Computed values

formula	space group	functional	remark	result
Bi<sub>2</sub>O<sub>2</sub>Se	I4/mmm, No. 139	CHGNet 0.3.0 (machine-learned potential)	-	volume of the conventional unit cell (Z = 2) 192.2 Å³; volume per atom 19.23 Å³
Hg2CdZnSeS3	Cm	DFT-r2SCAN	-	volume of the conventional unit cell (16 atoms) 398.2 Å³
LuTaO<sub>4</sub>	P2<sub>1</sub>, No. 4	MACE-MPA-0 (machine-learned potential)	-	volume of the conventional unit cell 142.0 Å³; number of formula units Z 2; volume per atom 11.83 Å³
SrFeO<sub>4</sub>	I4<sub>1</sub>/a, No. 88	DFT-r2SCAN	-	volume of the conventional unit cell (Z = 4) 329.8 Å³
La<sub>2</sub>Sc<sub>2</sub>O	P4/mmm, No. 123	DFT-r2SCAN	-	volume of the conventional unit cell (Z = 1) 120.8 Å³
Ag<sub>8</sub>SiS<sub>6</sub>	Pna2<sub>1</sub>, No. 33	r2SCAN+D3	-	volume of the conventional unit cell 1155 Å³; number of atoms in the cell 60; volume per atom 19.25 Å³
Mo<sub>2</sub>Rh<sub>3</sub>Ag<sub>3</sub>	Amm2, No. 38	MACE-MPA-0 (machine-learned potential)	-	volume of the conventional unit cell 254.0 Å³; number of atoms in the cell 16
ScAl2N3	Cm	DFT-PBE	-	volume of the conventional unit cell 285.5 Å³; number of atoms in the cell 24; volume per atom 11.90 Å³
SrZn<sub>2</sub>F<sub>6</sub>	C2/m, No. 12	DFT-r2SCAN	-	volume of the conventional unit cell (Z = 2) 263.3 Å³
Ag<sub>2</sub>CuAl	P4mm, No. 99	PET-MAD-S 1.6 (machine-learned potential)	doubtful: it relaxed to a cell whose proportions differ from the given one's by over 8%	volume of the conventional unit cell (Z = 1) 60.52 Å³
BaIr2GeAs	I4mm	DFT-r2SCAN	-	volume of the conventional unit cell 217.3 Å³; number of formula units Z 2
AuAl<sub>5</sub>S<sub>8</sub>	F-43m, No. 216	DFT-PBE	-	volume of the conventional unit cell 1055 Å³; number of formula units Z 4
BaMn2SbP	Cmcm	DFT-r2SCAN	-	volume of the conventional unit cell 500.8 Å³; number of atoms in the cell 20
VO2	Pnma	DFT-PBEsol	-	volume of the conventional unit cell (Z = 4) 187.0 Å³
1T-NbS<sub>2</sub>	P-3m1, No. 164	DFT-PBE	-	volume of the conventional unit cell (Z = 1) 65.16 Å³; volume per atom 21.72 Å³
TiCo<sub>2</sub>Al<sub>3</sub>	P4/mmm, No. 123	OFR2	-	volume of the conventional unit cell 76.25 Å³; number of atoms in the cell 6